Simulation summary

We ran MACE-MPA-0 (machine-learned potential) on RhSr₂H₅ (I4mm) and found that its unit cell volume (16 atoms) is 224.6 Å³.
When Mn₃Ge (Pm3̄n) is calculated with r²SCAN (remark: doubtful), the unit cell volume is 118.9 Å³, the number of formula units Z is 2 and the volume per atom is 14.87 Å³.
When GaMgSr (P4/nmm) is calculated with r²SCAN, the cell volume V is 166.4 Å³ and the number of atoms in the cell is 6.
We ran PET-OMat-S (machine-learned potential) on TiHfSiGe (P2₁/m) and found that its conventional cell volume is 133.9 Å³, its number of atoms in the cell is 8 and its volume per atom is 16.74 Å³.